1. Sr2SnO(PO4)2 [C2/c]: r2SCAN meta-GGA hydrostatic pressure coefficient of the energy gap 75.1 meV/GPa, calculated band gap volume deformation potential -7.68 eV, calculated rate of change of the minimum vertical gap with the natural logarithm of volume -7.78 eV, bulk modulus −V(∂P/∂V) 102 GPa
2. Fe2IrPd2Pt2 [C2/m]: r2SCAN meta-GGA enthalpy of formation -0.13 eV per atom
3. KNaAu2Te2 [P-3m1]: PBEsol+D3 (remark: doubtful: it includes the strain energy of another functional's geometry) enthalpy of formation -0.41 eV per atom
4. cubic Sc2O3, Fe in an interstitial position: r2SCAN with HSE06 band edges (remark: further charges may be stable) number of unpaired spins in charge state +4 2, number of unpaired spins in charge state +3 1, number of unpaired spins in charge state +1 3, number of unpaired spins in charge state 0 2
5. Ta3VMo [C2/m]: r2SCAN meta-GGA PDOS(EF) of tantalum 5d orbitals per eV per atom of Ta 0.62, PDOS(EF) of vanadium 3d orbitals per eV per atom of V 1.01, PDOS(EF) of molybdenum 4d orbitals per eV per atom of Mo 0.48
6. C4H6N4O7 [P-1]: HSE06 hybrid DFT calculated band gap 3.46 eV
7. SrMnSeO6 [P312]: r2SCAN+U ΔE to next VB (same spin) 0.10 eV
8. TiCuSiP [P4/nmm], on the lattice of ZrCuSiP: r2SCAN meta-GGA calculated band gap 0.00 eV